HfZrTiS6 (space group Cm) / r²SCAN+D3(BJ) / cell volume per atom 21 Å³ per atom